DFT results

[r²SCAN+U] Na₃Mn₂SbO₆ [C2/m, monoclinic], at 300 K: lattice thermal conductivity (a) = 6.2 W/(m K), lattice thermal conductivity (b) = 5.9 W/(m K), lattice thermal conductivity (c) = 4.5 W/(m K)
[r²SCAN+U] Bi₂MnRuO₈ [Cmmm, orthorhombic], at 600 K (remark: metallic, and in good metals electrons carry most of the heat; the lattice part leaves out scattering by electrons, so may be too high): lattice thermal conductivity (a) = 4.3 W/(m K), lattice thermal conductivity (b) = 3.1 W/(m K), lattice thermal conductivity (c) = 4.4 W/(m K)
[r2SCAN meta-GGA] Rb₂Zr(IO₃)₆ [R3̄, rhombohedral], at 600 K: lattice thermal conductivity (a) = 0.85 W/(m K), lattice thermal conductivity (b) = 0.85 W/(m K), lattice thermal conductivity (c) = 0.81 W/(m K)
[r2SCAN meta-GGA] corundum-type thulium(III) sulfide, at 600 K: lattice thermal conductivity = 3.0 W/(m K), isotopically pure lattice thermal conductivity = 3.0 W/(m K), lattice thermal conductivity in 100 nm grains = 1.9 W/(m K), lattice thermal diffusivity = 1.8 mm²/s, isochoric heat capacity = 1.68 MJ/(m³ K), heat capacity weighted anharmonic linewidth percent of frequency = 3.9
[r²SCAN+rVV10] Ba2GeSe4 [P21/m], at 300 K: lattice thermal conductivity (a) = 0.62 W/(m K), lattice thermal conductivity (b) = 0.68 W/(m K), lattice thermal conductivity (c) = 0.73 W/(m K)
[r²SCAN+U] MgFeCrO₄ [P4₁22, tetragonal], at 600 K: lattice thermal conductivity = 15 W/(m K), isotopically pure lattice thermal conductivity = 15 W/(m K), lattice thermal conductivity in 100 nm grains = 8.6 W/(m K), lattice thermal diffusivity = 4.0 mm²/s, isochoric heat capacity = 3.68 MJ/(m³ K), heat capacity weighted anharmonic linewidth percent of frequency = 1.4
[r2SCAN meta-GGA] AgAuS₄ [P2/c, monoclinic], at 600 K: lattice thermal conductivity = 1.0 W/(m K), isotopically pure lattice thermal conductivity = 1.0 W/(m K), lattice thermal conductivity in 100 nm grains = 0.79 W/(m K), lattice thermal diffusivity = 0.52 mm²/s, isochoric heat capacity = 1.93 MJ/(m³ K), heat capacity weighted anharmonic linewidth percent of frequency = 7.0
[r²SCAN+rVV10] BaEr₂Se₄ [Pnma, orthorhombic], at 600 K: lattice thermal conductivity = 1.3 W/(m K), isotopically pure lattice thermal conductivity = 1.3 W/(m K), lattice thermal conductivity in 100 nm grains = 1.1 W/(m K), lattice thermal diffusivity = 0.90 mm²/s, isochoric heat capacity = 1.47 MJ/(m³ K), heat capacity weighted anharmonic linewidth percent of frequency = 2.6
[r²SCAN+rVV10] La₃Au₃Bi₄ [I4̄3d, cubic], at 300 K: lattice thermal conductivity = 1.6 W/(m K), isotopically pure lattice thermal conductivity = 1.6 W/(m K), lattice thermal conductivity in 100 nm grains = 0.98 W/(m K), lattice thermal diffusivity = 1.1 mm²/s, isochoric heat capacity = 1.48 MJ/(m³ K), heat capacity weighted anharmonic linewidth percent of frequency = 1.4
[r²SCAN+U] LaNiB₃O₇ [Cmme, orthorhombic], at 600 K: lattice thermal conductivity = 6.1 W/(m K), isotopically pure lattice thermal conductivity = 6.1 W/(m K), lattice thermal conductivity in 100 nm grains = 4.9 W/(m K), lattice thermal diffusivity = 1.6 mm²/s, isochoric heat capacity = 3.80 MJ/(m³ K), heat capacity weighted anharmonic linewidth percent of frequency = 2.3
[r²SCAN+U] olivine MgFeSiO₄, at 600 K: lattice thermal conductivity (a) = 2.4 W/(m K), lattice thermal conductivity (b) = 3.9 W/(m K), lattice thermal conductivity (c) = 4.1 W/(m K)
[r²SCAN+rVV10] CsEr₂Ag₃Te₅ [Cmcm, orthorhombic], at 300 K: lattice thermal conductivity = 0.72 W/(m K), isotopically pure lattice thermal conductivity = 0.72 W/(m K), lattice thermal conductivity in 100 nm grains = 0.56 W/(m K), lattice thermal diffusivity = 0.54 mm²/s, isochoric heat capacity = 1.33 MJ/(m³ K), heat capacity weighted anharmonic linewidth percent of frequency = 5.6
[r2SCAN meta-GGA] BaTeO4 [P21/c], at 600 K: lattice thermal conductivity (a) = 1.0 W/(m K), lattice thermal conductivity (b) = 1.5 W/(m K), lattice thermal conductivity (c) = 0.84 W/(m K)
[r²SCAN+rVV10] InSbSe [Cm, monoclinic], at 600 K: lattice thermal conductivity (a) = 1.1 W/(m K), lattice thermal conductivity (b) = 2.2 W/(m K), lattice thermal conductivity (c) = 0.71 W/(m K)
[r²SCAN+U] Ba₃CoRu₂O₉ [Cmcm, orthorhombic], at 600 K: lattice thermal conductivity (a) = 1.8 W/(m K), lattice thermal conductivity (b) = 1.9 W/(m K), lattice thermal conductivity (c) = 1.9 W/(m K)
[r²SCAN+rVV10] Mg₂P₂Se₆ [R3̄, rhombohedral], at 600 K: lattice thermal conductivity = 2.3 W/(m K), isotopically pure lattice thermal conductivity = 2.3 W/(m K), lattice thermal conductivity in 100 nm grains = 1.8 W/(m K), lattice thermal diffusivity = 1.4 mm²/s, isochoric heat capacity = 1.69 MJ/(m³ K), heat capacity weighted anharmonic linewidth percent of frequency = 3.9